First-principles data

Task: estimate the r²SCAN result for Ni4Co4Mn4GeSi3 [Cmmm].
Answer: bulk modulus B 200 GPa

Q: What does HSE06 give for GeSb2Se2Te2 [R-3m]?
A: The bulk modulus B is 49 GPa.

Task: estimate the r²SCAN result for MnLu2Se4 [Fd-3m].
Answer: bulk modulus B 60 GPa

Task: estimate the r²SCAN result for Al3EuPb2O8 [Pn-3m].
Answer: bulk modulus B 103 GPa

Task: estimate the r²SCAN result for Cu4La3As4O2 [I4/mmm].
Answer: bulk modulus B 88 GPa

Q: What does PBEsol give for Ca4Sr2TeSe5 [C2/m] (remark: doubtful: it relaxed to a cell whose proportions differ from the given one's by over 8%)?
A: The bulk modulus B is 47 GPa.

Task: estimate the MACE-MPA-0 (machine-learned potential) result for Mg6Ni2Ag [P-3m1] (on the lattice of Mg6Ir2Ag).
Answer: bulk modulus B 63 GPa

Q: What does rVV10 give for GeSb4Se7 [P-3m1]?
A: The bulk modulus B is 42 GPa.

Task: estimate the r²SCAN result for cubic ye'elimite (Ca4Al6O12(SO4)) [I-43m].
Answer: bulk modulus B 96 GPa

Task: estimate the r²SCAN result for GaPt2Sc [P6_3/mmc].
Answer: bulk modulus B 165 GPa

Task: estimate the r²SCAN result for Zr15GeO32 [I-42m].
Answer: bulk modulus B 132 GPa

Q: What does r²SCAN+rVV10 give for La4IrPtSe2 [P2/m]?
A: The bulk modulus B is 74 GPa.

Q: What does r²SCAN give for AlZr6As2 [P-62m]?
A: The bulk modulus B is 124 GPa.

Task: estimate the rVV10 result for GaHf4V3 [Pmmm] (remark: doubtful).
Answer: bulk modulus B 113 GPa